Simulation summary

crystal & space group & theory & unit-cell volume (hexagonal axes) [Å³] & number of formula units Z \\
\hline
ZnGeO3 & R-3 & r²SCAN & 893.7 & 18 \\